{"compound": "Au5Ag4In2", "space_group": "Pbam", "system": "(100) surface, 10.5 Å film", "method": "HSE", "density of states within about 0.2 eV of the Fermi level [states/eV per atom]": 0.284}
{"compound": "TiBiO3", "space_group": "R-3c, rhombohedral", "method": "r2SCAN+rVV10", "density of states within about 0.2 eV of the Fermi level [states/eV per atom]": 0.392}
{"compound": "TiNbMoCu", "space_group": "F-43m, cubic", "system": "biaxially strained by +0.5% in the (001) plane", "method": "HSE", "density of states within about 0.2 eV of the Fermi level [states/eV per atom]": 0.760, "mean Fermi velocity [10⁵ m/s]": 4.143, "energy relative to the unstrained cell [meV/atom]": 0.379, "mean in-plane stress, positive in tension [GPa]": 0.907}
{"compound": "CoRhAu", "space_group": "P4/nmm, tetragonal", "method": "DFT-LDA", "density of states within about 0.2 eV of the Fermi level [states/eV per atom]": 1.355, "spin polarisation near the Fermi level [%]": -18.47, "largest spin moment on one atom [μB]": 1.590, "magnetocrystalline anisotropy (positive for an easy axis) [meV/atom]": 0.022, "magnetocrystalline anisotropy per volume (positive for an easy axis) [MJ/m³]": 0.253, "orbital moment of the most magnetic element [μB]": 0.067}